{"formula": "In₂Al₆As₃Sb₅", "sg": "R3m", "case": "point defect Ge(Sb) (site 5 of 5), 1 out of 15", "xc": "PBEsol", "remark": "doubtful: it relaxed to a cell whose proportions differ from the given one's by over 8%", "substitution energy E_sub [eV]": 0.70}
{"formula": "YZr₄N₄", "sg": "I4/m", "case": "point defect C(N), 1 out of 16", "xc": "r2SCAN", "substitution energy E_sub [eV]": 1.57}
{"formula": "Be2HgZn3Te6", "sg": "Cm", "case": "Cl substituting for Te (site 6 of 6), 1 in 18", "xc": "PBEsol", "remark": "doubtful", "substitution energy E_sub [eV]": 0.68}
{"formula": "ordered Sr₀.₅Ca₁.₅Zn", "sg": "P4mm", "case": "point defect Cu(Zn) (next to 4 Ca and 4 Sr), 1 out of 8", "xc": "r2SCAN", "substitution energy E_sub [eV]": 0.57}
{"formula": "B8 AlAs", "case": "point defect Zn(Al), 1 out of 18", "xc": "MACE-MPA-0 (machine-learned potential)", "substitution energy E_sub [eV]": 0.64}
{"formula": "Ti₂SiSb₃", "sg": "P4̄m2", "case": "point defect Cd(Sb) (9-fold site), 1 out of 12", "xc": "LDA", "remark": "doubtful: it includes the strain energy of another functional's geometry", "substitution energy E_sub [eV]": 1.25}
{"formula": "Cs2TeI4", "sg": "I4/mmm", "case": "Br substituting for Te, 1 in 4", "xc": "r2SCAN+D3(BJ)", "remark": "doubtful: it includes the strain energy of another functional's geometry", "substitution energy E_sub [eV]": 1.25}
{"formula": "HfTiAsP", "sg": "P-3m1", "case": "Pb substituting for As, 1 in 8", "xc": "r2SCAN", "substitution energy E_sub [eV]": 2.55}
{"formula": "chalcopyrite AgGaSe₂", "case": "point defect Cd(Ag), 1 out of 8", "xc": "MS1", "substitution energy E_sub [eV]": 0.29}
{"formula": "W₃MoSe₆Te₂", "sg": "Cm", "case": "point defect Cl(Te), 1 out of 4", "xc": "LDA", "remark": "doubtful: it includes the strain energy of another functional's geometry", "substitution energy E_sub [eV]": -0.38}
{"formula": "Co₃Sn₇", "sg": "Im3̄m", "case": "point defect Ga(Sn) (7-fold site), 1 out of 28", "xc": "HSE06", "remark": "doubtful", "substitution energy E_sub [eV]": -0.52}
{"formula": "LaCrOSe2", "sg": "C2/m", "case": "Pt substituting for Cr (12-fold site), 1 in 6", "xc": "r2SCAN", "remark": "doubtful: it includes the strain energy of another functional's geometry", "substitution energy E_sub [eV]": 3.01}